Q: What does HSEsol give for BaAuGa2Si (I4mm, No. 107)?
A: The D(E) averaged from about 0.2 eV below to about 0.2 eV above E_F is 0.326 states/eV per atom.